r2SCAN+rVV10 predicts that CuAsSe2 in Pnma, no. 62 has a distance to the convex hull of 23 meV atom⁻¹, a cohesive energy of 3.29 eV/atom and a density ρ of 5.66 g/cm³.

r²SCAN predicts that CsLu2F8 in Cmmm has a distance to the convex hull of 10 meV atom⁻¹, a cohesive energy of 5.26 eV/atom and a density ρ of 6.30 g/cm³.

r2SCAN+rVV10 gives Ba3AsOCl in P21/m a distance to the convex hull of 62 meV atom⁻¹, a cohesive energy of 4.56 eV/atom and a density ρ of 4.71 g/cm³.

r2SCAN+rVV10 predicts that Ba6BiSb2As in P2_1/c, no. 14 has a distance to the convex hull of 78 meV atom⁻¹, a cohesive energy of 3.66 eV/atom, a density ρ of 4.87 g/cm³ and a formation enthalpy with spin-orbit coupling of -1.209 eV/atom.

r2SCAN+rVV10 gives CuSe2O5 in C2/c, no. 15 a distance to the convex hull of 0.0 meV atom⁻¹, a cohesive energy of 3.79 eV/atom and a density ρ of 4.62 g/cm³.

r2SCAN+U+rVV10 predicts that CoSeO4·5H2O in P-1 has a distance to the convex hull of 0.0 meV atom⁻¹ and a density ρ of 2.63 g/cm³. In experiments on it, the density is 2.51 g/cm³ (triclinic, 298 K).

r²SCAN gives Sr5Ca3 in Cmmm a distance to the convex hull of 28 meV atom⁻¹, a cohesive energy of 1.88 eV/atom and a density ρ of 2.26 g/cm³.

r2SCAN+rVV10 gives CsK3Ag2P2 in Pm a distance to the convex hull of 19 meV atom⁻¹, a cohesive energy of 2.54 eV/atom and a density ρ of 3.75 g/cm³.

r²SCAN gives BaCuF5 in C2/m a distance to the convex hull of 25 meV atom⁻¹, a cohesive energy of 4.26 eV/atom and a density ρ of 5.17 g/cm³.

r2SCAN+U gives Cs3Li2UBr9 in P-3m1, no. 164 a distance to the convex hull of 16 meV atom⁻¹ and a density ρ of 4.30 g/cm³.

r²SCAN predicts that Sr2CrN3 in P-1, no. 2 has a distance to the convex hull of 0.0 meV atom⁻¹, a cohesive energy of 4.67 eV/atom and a density ρ of 4.79 g/cm³.

r2SCAN+rVV10 predicts that Cs3K2CuP2 in R-3m has a distance to the convex hull of 0.0 meV atom⁻¹, a cohesive energy of 2.33 eV/atom and a density ρ of 3.86 g/cm³.

r2SCAN+rVV10 predicts that BaCmCl5 in C2/c has a distance to the convex hull of 0.0 meV atom⁻¹, a cohesive energy of 4.66 eV/atom, a density ρ of 5.12 g/cm³, a total magnetic moment of 7 μB per formula unit and a formation enthalpy with spin-orbit coupling of -2.798 eV/atom.

r2SCAN+rVV10 gives Tl3HgNp3S8 in P-1, no. 2 a distance to the convex hull of 90 meV atom⁻¹, a cohesive energy of 4.35 eV/atom, a density ρ of 7.17 g/cm³ and a formation enthalpy with spin-orbit coupling of -1.157 eV/atom.

r2SCAN+rVV10 gives Sr2ZnSbN in P2_1/m, no. 11 a distance to the convex hull of 0.0 meV atom⁻¹, a cohesive energy of 3.58 eV/atom, a density ρ of 5.08 g/cm³ and a formation enthalpy with spin-orbit coupling of -0.945 eV/atom.

r2SCAN+U+rVV10 gives VMoO5 in Cm a distance to the convex hull of 42 meV atom⁻¹ and a density ρ of 4.18 g/cm³.

r²SCAN gives Ba2BiAlO6 in Fm-3m, no. 225 a distance to the convex hull of 27 meV atom⁻¹, a cohesive energy of 5.15 eV/atom, a density ρ of 7.50 g/cm³ and a formation enthalpy with spin-orbit coupling of -2.400 eV/atom.

r²SCAN gives LaMoO4Br in Pc, no. 7 a distance to the convex hull of 0.0 meV atom⁻¹, a cohesive energy of 5.87 eV/atom and a density ρ of 5.37 g/cm³.

r2SCAN+rVV10 predicts that C8H4ClF3N4 in P212121 has a distance to the convex hull of 302 meV atom⁻¹, a cohesive energy of 5.01 eV/atom and a density ρ of 1.84 g/cm³.

r2SCAN+rVV10 gives Cs3SmTb2Te6 in C2/m (remark: 4f levels left out) a distance to the convex hull of 1 meV atom⁻¹, a density ρ of 5.74 g/cm³ and a formation enthalpy with spin-orbit coupling of -1.659 eV/atom.

r2SCAN+rVV10 gives C16H10N4 in P2_1/c, no. 14 a distance to the convex hull of 224 meV atom⁻¹, a cohesive energy of 5.47 eV/atom and a density ρ of 1.54 g/cm³.

r²SCAN gives Cm(OH)2Cl in P2_1/m, no. 11 a distance to the convex hull of 0.0 meV atom⁻¹, a cohesive energy of 4.77 eV/atom, a density ρ of 7.01 g/cm³, a total magnetic moment of 0.00 μB per formula unit and a formation enthalpy with spin-orbit coupling of -2.185 eV/atom.

r²SCAN gives PbCu(CO3)2 in P-1, no. 2 a distance to the convex hull of 13 meV atom⁻¹, a cohesive energy of 5.21 eV/atom, a density ρ of 5.45 g/cm³ and a formation enthalpy with spin-orbit coupling of -1.276 eV/atom.

r2SCAN+rVV10 gives C7H10N2O6 in P2_1, no. 4 a distance to the convex hull of 189 meV atom⁻¹, a cohesive energy of 4.74 eV/atom and a density ρ of 1.66 g/cm³.

r2SCAN+rVV10 gives RbK2BiCl6 in R3, no. 146 a distance to the convex hull of 45 meV atom⁻¹, a cohesive energy of 3.19 eV/atom, a density ρ of 2.86 g/cm³ and a formation enthalpy with spin-orbit coupling of -1.839 eV/atom.

r2SCAN+U gives LaNpCl6 in P-6 a distance to the convex hull of 1 meV atom⁻¹ and a density ρ of 4.61 g/cm³.

r²SCAN predicts that NaLaEuH6 in P3, no. 143 has a distance to the convex hull of 9 meV atom⁻¹, a cohesive energy of 2.95 eV/atom and a density ρ of 4.42 g/cm³.

r²SCAN predicts that K2IrH6 in Fm-3m, no. 225 has a distance to the convex hull of 189 meV atom⁻¹, a cohesive energy of 2.77 eV/atom, a density ρ of 3.35 g/cm³ and a formation enthalpy with spin-orbit coupling of -0.233 eV/atom.

r2SCAN+rVV10 gives Cu(IO3)2 in P2_1/m, no. 11 a distance to the convex hull of 0.0 meV atom⁻¹, a cohesive energy of 3.14 eV/atom, a density ρ of 5.43 g/cm³ and a formation enthalpy with spin-orbit coupling of -0.442 eV/atom. In the lab, Cu(IO3)2 (monoclinic) shows a density of 5.241 g/cm³ (288 K). In the lab, Cu(IO3)2 (phase not stated) shows a formation enthalpy of -389.5 kJ/mol (298 K).

r²SCAN gives KPb2IO6 in P2_1/c, no. 14 a distance to the convex hull of 0.0 meV atom⁻¹, a cohesive energy of 3.54 eV/atom, a density ρ of 6.93 g/cm³ and a formation enthalpy with spin-orbit coupling of -0.992 eV/atom.

r2SCAN+rVV10 predicts that RbSnS3 in P-1, no. 2 has a distance to the convex hull of 9 meV atom⁻¹, a cohesive energy of 3.54 eV/atom, a density ρ of 3.56 g/cm³ and a formation enthalpy with spin-orbit coupling of -0.837 eV/atom.

r2SCAN+rVV10 gives Cs2Pb2Cl5F in Amm2, no. 38 a distance to the convex hull of 35 meV atom⁻¹, a cohesive energy of 3.50 eV/atom, a density ρ of 4.57 g/cm³ and a formation enthalpy with spin-orbit coupling of -1.917 eV/atom.